La3Fe (#63)
functional: r2SCAN
average QTAIM atomic volume of La: 32.5 Å^3
average QTAIM atomic volume of Fe: 28.2 Å^3

TiCo6Zn5 (P2/m)
functional: r2SCAN
average QTAIM atomic volume of Ti: 9.4 Å^3
average QTAIM atomic volume of Co: 12.8 Å^3
average QTAIM atomic volume of Zn: 12.0 Å^3

AgPd3O6 (#65)
functional: r2SCAN
average QTAIM atomic volume of Ag: 14.3 Å^3
average QTAIM atomic volume of Pd: 12.6 Å^3
average QTAIM atomic volume of O: 10.4 Å^3

Ta5Ru6Sb (#71)
functional: r2SCAN
average QTAIM atomic volume of Ta: 13.6 Å^3
average QTAIM atomic volume of Ru: 17.6 Å^3
average QTAIM atomic volume of Sb: 16.3 Å^3

Co3Ni4Rh (#12)
functional: r2SCAN
average QTAIM atomic volume of Co: 10.6 Å^3
average QTAIM atomic volume of Ni: 10.8 Å^3
average QTAIM atomic volume of Rh: 14.0 Å^3

Cs2NaYSb2 (Ibam)
functional: r²SCAN+rVV10
average QTAIM atomic volume of Cs: 44.0 Å^3
average QTAIM atomic volume of Na: 11.2 Å^3
average QTAIM atomic volume of Y: 19.5 Å^3
average QTAIM atomic volume of Sb: 63.5 Å^3

KC4O2F2 (#13)
functional: r2SCAN
average QTAIM atomic volume of K: 20.3 Å^3
average QTAIM atomic volume of C: 7.5 Å^3
average QTAIM atomic volume of O: 18.7 Å^3
average QTAIM atomic volume of F: 15.9 Å^3

Ti4GeSe8 (R-3m)
functional: r2SCAN
average QTAIM atomic volume of Ti: 10.0 Å^3
average QTAIM atomic volume of Ge: 16.5 Å^3
average QTAIM atomic volume of Se: 30.0 Å^3

Fr2TaBr6 (#225)
functional: r²SCAN+rVV10
average QTAIM atomic volume of Fr: 40.5 Å^3
average QTAIM atomic volume of Ta: 13.5 Å^3
average QTAIM atomic volume of Br: 36.6 Å^3

V2PdPt5 (#55)
functional: r2SCAN
average QTAIM atomic volume of V: 9.3 Å^3
average QTAIM atomic volume of Pd: 14.8 Å^3
average QTAIM atomic volume of Pt: 16.9 Å^3

ZrZn2Ga3 (#65)
functional: r2SCAN
average QTAIM atomic volume of Zr: 15.0 Å^3
average QTAIM atomic volume of Zn: 14.9 Å^3
average QTAIM atomic volume of Ga: 17.5 Å^3

YMg2Zn9 (#166)
functional: r2SCAN
average QTAIM atomic volume of Y: 16.4 Å^3
average QTAIM atomic volume of Mg: 6.7 Å^3
average QTAIM atomic volume of Zn: 18.4 Å^3

ScVP (Pnma)
functional: r2SCAN
average QTAIM atomic volume of Sc: 10.7 Å^3
average QTAIM atomic volume of V: 13.2 Å^3
average QTAIM atomic volume of P: 21.6 Å^3

Ni3CoSe2S2 (Cmm2)
functional: r2SCAN
average QTAIM atomic volume of Ni: 12.3 Å^3
average QTAIM atomic volume of Co: 10.4 Å^3
average QTAIM atomic volume of Se: 24.6 Å^3
average QTAIM atomic volume of S: 21.8 Å^3

Sc8Fe2Al (#12)
functional: r2SCAN
average QTAIM atomic volume of Sc: 15.3 Å^3
average QTAIM atomic volume of Fe: 36.0 Å^3
average QTAIM atomic volume of Al: 42.1 Å^3

La2MgPdO6 (R-3)
functional: r2SCAN
average QTAIM atomic volume of La: 17.7 Å^3
average QTAIM atomic volume of Mg: 4.3 Å^3
average QTAIM atomic volume of Pd: 10.3 Å^3
average QTAIM atomic volume of O: 12.1 Å^3